Calculated properties

| Formula | Space group | Method | Free-carrier plasma frequency [eV] | rms band velocity at the Fermi level [×10⁵ m/s] | Resistivity–mean free path product (ρλ) [×10⁻¹⁶ Ω m²] | ħω_p,min [eV] | Maximum plasma frequency [eV] | Electrical resistivity times electron mean free path (ρ·λ) for transport along the best axis [×10⁻¹⁶ Ω m²] |
|---|---|---|---|---|---|---|---|---|
| HfMnPt2 | P4/mmm | DFT (r2SCAN) | 2.48 | 3.41 | 30.1 | 2.46 | 2.48 | 28.8 |
| Bi4Te3 | R-3m | r2SCAN+rVV10 | 0.56 | 3.21 | 559 | 0.29 | 0.66 | 423 |
| Ag4Ga2Sr | P4_2/mnm | DFT (r2SCAN) | 4.87 | 7.13 | 15.8 | 4.72 | 5.17 | 14.2 |
| Au3CuGa4Sr2 | P-4m2 | DFT (r2SCAN) | 5.15 | 7.12 | 13.7 | 3.99 | 5.64 | 10.9 |
| Ca3GaSn3 | C2/m | DFT (r2SCAN) | 1.84 | 3.07 | 48.0 | 1.53 | 2.02 | 39.1 |
| CGePu3 | P6_3/mmc | DFT (r2SCAN) | 1.27 | 1.18 | 42.6 | 0.54 | 2.05 | 17.6 |
| ordered Sr0.5Ca0.5La | P4mm | DFT (r2SCAN) | 1.84 | 2.25 | 35.5 | 1.68 | 1.91 | 32.7 |
| V2CSb | P63/mmc | DFT (r2SCAN) | 3.45 | 3.89 | 16.8 | 3.16 | 3.59 | 15.0 |
| Au3Sn2Bi3 | Cmcm | r2SCAN+rVV10 | 4.70 | 7.38 | 17.6 | 3.51 | 5.49 | 13.6 |
| FeLa2Ru2 | Immm | DFT (r2SCAN) | 3.06 | 4.04 | 22.6 | 2.87 | 3.23 | 21.3 |
| Cu4NiSc5 | P4/mmm | DFT (r2SCAN) | 4.97 | 5.02 | 10.4 | 4.18 | 5.32 | 9.09 |
| Ag3Ba | Pmmn | DFT (r2SCAN) | 4.10 | 6.56 | 21.1 | 2.02 | 5.22 | 14.5 |
| Al5Y2Zn12 | R-3m | DFT (r2SCAN) | 4.02 | 5.55 | 18.5 | 3.94 | 4.18 | 17.1 |
| Ca3N2Si2 | P2_1/m | DFT (r2SCAN) | 2.52 | 5.78 | 44.6 | 0.60 | 4.27 | 15.6 |
| Sc3Cu6Ga5 | Immm | DFT (r2SCAN) | 4.22 | 4.69 | 14.0 | 3.23 | 4.67 | 11.5 |
| Co6GaTi5 | Immm | DFT (r2SCAN) | 2.55 | 2.76 | 22.7 | 2.21 | 2.95 | 18.4 |